First-principles data

- chalcopyrite zinc tin phosphide: revPBE+D3 (remark: without LO-TO splitting) top zone-centre optical mode 365 cm^-1
- As2SeS2 (space group P21/c): r2SCAN+rVV10 shifted to the HSE06 gap calculated optical absorption onset relative to Eg 0.62 eV, direct optical absorption onset E_onset at 10 μm⁻¹ 2.84 eV, direct contribution to the absorption coefficient at 589 nm 0.086 per μm, limiting efficiency of a 0.5-micrometre-thick solar cell based on the direct absorption spectrum 11.1 %
- intermetallic Ba3Pt2Zn2 (space group #71): r²SCAN bulk modulus 39 GPa
- As2K4O5 (space group #8): HSE06 calculated band-gap energy 4.66 eV
- SrIr3Si7 (space group R-3c): r²SCAN ε2 at 3 eV excluding the intraband (Drude) term 20, ε2 at 5 eV excluding the intraband (Drude) term 17
- La on a BP(110) substrate: r²SCAN interfacial energy σ -2.22 J/m2
- NiO (space group Fm-3m), O 1s core level: HSE06 binding energy below the valence band edge 527.39 eV
- Pm-3m CsBr(110) on Fm-3m MgO(100), fit 2: r2SCAN+rVV10 ideal work of separation (W_sep) 0.327 J/m2, minimum atom–atom distance between film and substrate 3.09 Å, interface dipole (ID) -0.200 eV
- AsCuIn2Te2 (space group #119): r2SCAN+rVV10 average volume per atom 29.3 Å³/atom
- intermetallic Mn3Rh13 (space group #229), (110) slab: r²SCAN specific surface energy 2.38 J/m2
- CoGe2 (space group Fm-3m): r²SCAN magnetization M 0.00 μB per atom
- CsCuLa2S3Se (space group #63): r2SCAN+rVV10 electron DOS mass mde 1.0 mₑ, Nc at 300 K 2.7e+19 per cm³, spacing of the two lowest CBs 0.00 eV, valence-band hole effective mass 2.1 mₑ, effective hole mass for density of states calculations 4.6 mₑ, VB effective density of states at 300 K 2.5e+20 per cm³
- intermetallic PtNi2CuAl4 (space group #99): HSE06 (remark: doubtful) arithmetic mean of the Voigt and Reuss shear moduli 64.48 GPa, Poisson's ratio (Voigt–Reuss–Hill average) 0.322
- DyH3NiO7S (space group #62): r2SCAN+U bulk modulus 83 GPa
- intermetallic YHf2Zn6 (space group #191): r²SCAN 4d orbital population per Y atom (occupied states) 2.8, Y 4d-band center vs. EF (occupied states) -2.15 eV, 5d orbital population per Hf atom (occupied states) 3.7, Hf 5d-band center vs. EF (occupied states) -1.86 eV, 3d orbital population per Zn atom (occupied states) 9.9, Zn 3d-band center vs. EF (occupied states) -7.31 eV
- Y1.792In0.208O3 (space group Ia-3), random alloy: HSE06 calculated Eg (with SOC) 4.98 eV, calculated minimum direct band gap 5.12 eV, calculated bowing constant of the band gap 4.20 eV